{"compound": "Ga5Si", "space_group": "P-62m", "method": "PBEsol", "volume of the unit cell [Å³]": 103.3, "number of formula units Z": 1, "volume per atom [Å³]": 17.22}
{"compound": "low-temperature covellite (CuS)", "method": "PET-OMAD-S (machine-learned potential)", "cell volume (24 atoms) [Å³]": 387.8, "volume per atom [Å³]": 16.16}
{"compound": "Sn3Si2", "space_group": "Imma", "method": "r2SCAN", "conventional cell volume [Å³]": 571.0, "number of formula units Z": 4}
{"compound": "Ga2AlAs3", "space_group": "Imm2", "method": "GFN1-xTB (tight binding)", "unit cell volume (12 atoms) [Å³]": 278.3}
{"compound": "Ti3Ni2Si3", "space_group": "Cmcm", "method": "r2SCAN", "conventional cell volume (Z = 4) [Å³]": 433.0}
{"compound": "orthorhombic CaHfO3", "method": "r²SCAN+rVV10", "volume of the unit cell (Z = 4) [Å³]": 251.8, "volume per atom [Å³]": 12.59}
{"compound": "rhombohedral LaAlO3", "space_group": "R-3c", "method": "LDA", "cell volume V (hexagonal axes) [Å³]": 315.0, "number of formula units Z": 6}
{"compound": "Ir2Pb3", "space_group": "P-3m1", "method": "PBEsol", "volume of the unit cell [Å³]": 109.3, "number of formula units Z": 1}
{"compound": "Li2SrTiO4", "space_group": "I-42m", "method": "LDA+U", "unit-cell volume [Å³]": 184.0, "number of formula units Z": 2}
{"compound": "Al2B3N5", "space_group": "R3m", "method": "vdW-DF2", "volume of the unit cell (hexagonal axes) [Å³]": 245.5, "number of formula units Z": 3}
{"compound": "LaAg2GaSn", "space_group": "P4/nmm", "method": "r2SCAN", "unit-cell volume (Z = 2) [Å³]": 228.6}
{"compound": "Hf2GaC", "space_group": "P63/mmc", "method": "optB88-vdW", "volume of the conventional unit cell [Å³]": 131.2, "number of atoms in the cell": 8}
{"compound": "LiLuPb", "space_group": "Pnma", "method": "r2SCAN", "unit cell volume (12 atoms) [Å³]": 270.7}
{"compound": "Y2GeO5", "space_group": "C2/c", "method": "r2SCAN", "unit-cell volume [Å³]": 904.3, "number of atoms in the cell": 64}
{"compound": "HfNb2WC4", "space_group": "R3m", "method": "HSE12s", "unit cell volume (hexagonal axes, 24 atoms) [Å³]": 265.5}
{"compound": "SrSn2Te3", "space_group": "Pmc21", "method": "PBEsol", "cell volume (12 atoms) [Å³]": 389.5}
{"compound": "Cd3HgS3Se", "space_group": "Amm2", "method": "PBEsol", "unit cell volume [Å³]": 410.7, "number of formula units Z": 2}
{"compound": "Y2ZrC3", "space_group": "I4/mmm", "method": "HSE06", "cell volume V [Å³]": 180.3, "number of atoms in the cell": 12}
{"compound": "MgNbN2", "space_group": "R-3m", "method": "r2SCAN", "unit cell volume (hexagonal axes) [Å³]": 125.2, "number of atoms in the cell": 12}
{"compound": "BaCaBeSb2", "space_group": "Cmc21", "method": "AM05", "conventional cell volume (Z = 4) [Å³]": 583.8}
{"compound": "GePb2SiC3Sn", "space_group": "P1", "method": "PBEsol", "cell volume V [Å³]": 143.1, "number of formula units Z": 1, "volume per atom [Å³]": 17.89}
{"compound": "Pd2PtZn8", "space_group": "C2/m", "method": "r2SCAN", "volume of the unit cell (22 atoms) [Å³]": 309.5, "volume per atom [Å³]": 14.07}
{"compound": "Ca7Mg2N6", "space_group": "C2/m", "method": "r2SCAN", "volume of the unit cell (Z = 2) [Å³]": 486.0, "volume per atom [Å³]": 16.20}
{"compound": "SrYbIn2Sn2", "space_group": "P-6m2", "method": "PBE", "unit cell volume (6 atoms) [Å³]": 185.9, "volume per atom [Å³]": 30.99}
{"compound": "CaTi2Ir2", "space_group": "I4/mmm", "method": "r²SCAN+SOC", "unit cell volume [Å³]": 193.4, "number of formula units Z": 2, "volume per atom [Å³]": 19.34}
{"compound": "Hf2Zr3TaN6", "space_group": "P3m1", "method": "PBE", "unit cell volume [Å³]": 140.7, "number of formula units Z": 1}
{"compound": "TiAgZnAl", "space_group": "Pmmm", "method": "BLYP", "unit cell volume [Å³]": 68.03, "number of atoms in the cell": 4}
{"compound": "Cu2HgSnSeS2Te", "space_group": "Cm", "method": "PET-OMAD-S (machine-learned potential)", "cell volume V (Z = 2) [Å³]": 378.1}
{"compound": "ZnMo2O7", "space_group": "C2", "method": "r2SCAN", "unit cell volume (20 atoms) [Å³]": 254.4}
{"compound": "Ni3RhAg2Cu6", "space_group": "I4mm", "method": "PBEsol", "cell volume V [Å³]": 292.7, "number of atoms in the cell": 24}
{"compound": "Fe2IrPd3Ni2", "space_group": "Pmmm", "method": "LDA", "unit cell volume [Å³]": 99.92, "number of formula units Z": 1}
{"compound": "CuZr2N3", "space_group": "P2_1/m", "method": "r2SCAN", "cell volume V (Z = 2) [Å³]": 148.8}